MgZn2O3 [P3m1] (+1.5% biaxial strain in the (0001) plane) was studied in r2SCAN, where its εzz (z normal to the (0001) plane) equals -1.118 %.

Within r2SCAN, ordered CdS0.5Se0.5 [R3m] (+1.5% (0001) biaxial strain) is found to have an εzz (z normal to the (0001) plane) of -1.336 %.

Within r2SCAN, Y2Zr2Rh3 [R-3m] (-1% biaxial strain in the (0001) plane) is found to have an εzz (z normal to the (0001) plane) of 1.718 %.